Calculated properties

SrSb (Immm, orthorhombic) by PET-OMat-S (machine-learned potential) -> cell volume (8 atoms) 319.9 Å³